Simulation summary

Nb3ScSi4Se4 [P4mm]
functional: r²SCAN+rVV10
unit-cell volume: 222.1 Å³
number of atoms in the cell: 12

Pt2IrCe [P4/mmm]
functional: r²SCAN
unit-cell volume (4 atoms): 69.56 Å³

Ti4Ge2Ni5Si [C2]
functional: MACE-MPA-0 (machine-learned potential)
unit-cell volume (Z = 2): 324.5 Å³

ZrSc3N3 [Cm]
functional: r²SCAN
unit-cell volume: 187.9 Å³
number of atoms in the cell: 14